First-principles data

| Crystal | Space group | Case | Functional | Result |
|---|---|---|---|---|
| Au₄AgI₄Cl | No. 24 | - | HSEsol | electronic permittivity 4.27; lowest optical vibration at Γ 12 cm⁻¹; highest vibration at Γ, with the longitudinal shift 316 cm⁻¹ |
| LiBS₂O₈ (001) surface | No. 7 | terminated by half a layer of O over half a layer of O and S, from the bulk band edges | r2SCAN meta-GGA | surface electron affinity 2.58 eV |